At the r2SCAN+rVV10 level, Rb2MgI2Cl2 [I4/mmm] shows a cell volume per atom of 33 Å3/atom. According to r2SCAN, GdNi3 [R-3m] has an unscreened free-electron (Drude) plasma energy of 2.78 eV, a lowest principal unscreened plasma frequency of 2.55 eV, an energy of the lowest-lying plasmon of 11.03 eV, a localised surface plasmon Q factor (−ε1/ε2) for 633 nm light of 0.23, a fraction of incident sunlight absorbed by an opaque specimen of 37 % and a visible light transmittance of a 10 nm film of 20 %. According to r2SCAN+rVV10, AgAl3As2Te2 [P-4m2] has a C11 of 108 GPa, a C12 of 28.0 GPa, a C13 of 49.0 GPa, a C33 of 89.9 GPa, a C44 of 26.0 GPa and a C66 of 17.4 GPa. At the r2SCAN+rVV10 level, C4H4O4N2 [P21/c] shows an electron DOS mass mde of 2.7 mₑ, a 300 K effective density of conduction-band states NC of 1.1e+20 cm⁻³, a splitting between the lowest and second-lowest conduction bands of 0.00 eV, a hole effective mass of 6.0 mₑ, a hole DOS effective mass of 8.9 mₑ and a valence-band effective DOS at 300 K of 6.6e+20 cm⁻³. At the r2SCAN+rVV10 level, C24H16Cl4Cu2FeN8 [P-1] shows a main component Vzz of the EFG tensor at Cu of 16.9 ×10²¹ V/m², a Cu-site field-gradient asymmetry parameter of 0.29, a magnitude of CQ(Cu) of 89.6 MHz, a highest NQR transition frequency for Cu of 45.4 MHz, a main component Vzz of the EFG tensor at Fe of 4.14 ×10²¹ V/m² and a Fe-site field-gradient asymmetry parameter of 0.57. According to Hartree-Fock, NaSbSe2 [R-3m] (+1.5% equibiaxial strain in (11-20)) (remark: without LO-TO splitting) has a highest Γ-point phonon frequency of 202 cm-1. At the r2SCAN level, Y5Al2Sn [I4/mcm] shows a Sn 5p electron count per atom (filled states) of 3.3 and a centroid of the occupied Sn 5p PDOS (EF = 0) of -2.18 eV. At the r2SCAN+U+rVV10 level, RbBiCo2Cl8 [R-3] shows a convex hull distance ΔE_hull of 64 meV atom⁻¹, a D_calc of 3.60 g/cc and an E_form (SOC) of -1.214 eV atom⁻¹. At the r2SCAN+rVV10 level, C8H16Ba2O14 [P-1] shows a bulk modulus B of 34 GPa. At the HSE06 level, Mg-site In in Mg2TeO5 [C2/c] (x_In = 25%) shows a calculated maximum gap around the Fermi energy of 2.654 eV and a calculated energy separation between the highest filled and lowest empty states of 0.000 eV. At the r2SCAN level, Sc2Zn3Al [Fmmm] shows a cell volume per atom of 17 Å3/atom. According to PBEsol, Co3PtNi2 [P3m1] has a magnetic moment per atom of 1.1 μB per atom. At the r2SCAN level, MgRu2Zn [P4mm] shows a Ru 4d electron count per atom (filled states) of 7.5, a centroid of the occupied Ru 4d PDOS (EF = 0) of -3.15 eV, a Zn 3d electron count per atom (filled states) of 10 and a centroid of the occupied Zn 3d PDOS (EF = 0) of -7.90 eV. At the r2SCAN level, La2Pd3CuGe4 [P-4m2] shows a hyperbolic window width of 0.00 eV and an average interband dielectric loss factor ε″ over the 800–2500 nm band of 28. At the r2SCAN+rVV10 level, Mg5Bi2Te2 [I-42d] shows a bulk modulus B of 37 GPa. At the r2SCAN level, CaAlAs [Pnma] shows a ρλ figure of merit along the worst transport axis of 285 ×10⁻¹⁶ Ω m². According to a learned potential, amorphous SiO2–Al2O3 (74.2 mol% SiO2, 25.8 mol% Al2O3) has a mass density ρm of 2.417 g/cc, a number density n of 72.195 atoms/nm³ and an average cation coordination of 4.100. At the r2SCAN level, Mg2Y3 [P4/mmm] (under 4.5 GPa) shows a volume strain εV of -8.879 %. According to Meep, on r2SCAN, rhenium triboride [P-6m2] (gap: HSE06, wavelength: 193, period: 100, width: 30, height: 225) has a WGP ER (λ = 193 nm) of 44.7 dB and a pass-axis transmittance of the wire grid at 193 nm of 15 %. According to r2SCAN+rVV10, the (001) face of Hg13Te12 [P-42m] has a surface energy σ of 0.1 J/m2. At the r2SCAN + spin-orbit coupling level, conduction electrons in BaCa2BiAs [P4mm] shows a Seebeck coefficient at 600 K and a carrier concentration of 1e+18 cm⁻³ of -493 uV/K, a Seebeck coefficient at 600 K and a carrier concentration of 1e+19 cm⁻³ of -306 uV/K, a Seebeck coefficient at 600 K and a carrier concentration of 1e+20 cm⁻³ of -162 uV/K and a Seebeck coefficient at 600 K and a carrier concentration of 1e+21 cm⁻³ of -82 uV/K. According to r2SCAN, K3Sm(BO3)2 [Pnma] has a D_calc of 3.58 g/cc. According to PBEsol, Y2MnAl3 [R-3m] has a magnetic moment per atom of 0.5 μB per atom. According to r2SCAN+rVV10, Ge2Bi5 [Imma] has a D_calc of 8.64 g/cc, a ΔE vs. competing phases of 45 meV atom⁻¹, an E_coh per atom of 2.93 eV atom⁻¹ and a density of states at the Fermi energy of 0.08 per eV per atom.